compound	method	result
InGaSb (In fraction 0.6875)/InAlSb (In fraction 0.5) heterojunction, coherently strained to (001)-oriented In0.6875Ga0.3125Sb	HSE06 with spin–orbit coupling	conduction-band offset (In0.5Al0.5Sb minus In0.6875Ga0.3125Sb) 0.612 eV; valence-band offset (In0.6875Ga0.3125Sb minus In0.5Al0.5Sb) 0.207 eV; calculated band gap of In0.6875Ga0.3125Sb 0.096 eV; calculated band gap of In0.5Al0.5Sb 0.916 eV
InGaAs (In fraction 0.25)/In0.1875Al0.3125Ga0.5As0.4375P0.5625 heterojunction, coherently strained to (001)-oriented In0.25Al0.75As	HSE06 with spin–orbit coupling	conduction-band offset (In0.1875Al0.3125Ga0.5As0.4375P0.5625 minus In0.25Ga0.75As) 0.572 eV; valence-band offset (In0.25Ga0.75As minus In0.1875Al0.3125Ga0.5As0.4375P0.5625) 0.299 eV; calculated band gap of In0.25Ga0.75As 0.860 eV; calculated band gap of In0.1875Al0.3125Ga0.5As0.4375P0.5625 1.73 eV